In0.5Al0.1875Ga0.3125As0.375P0.625/InP on InP(001) by HSE06 + SOC -> CBO (second layer − the first layer) -0.158 eV, VBO (first layer − the second layer) 0.186 eV, calculated bandgap of the first layer 1.356 eV, calculated bandgap of the second layer 1.384 eV
InAs/GaAs₁₋ₓSbₓ (x = 0.875) on a (001) InP substrate by HSE06 + SOC -> CBO (second layer − the first layer) 0.941 eV, VBO (first layer − the second layer) -0.600 eV, calculated bandgap of the first layer 0.319 eV, calculated bandgap of the second layer 0.659 eV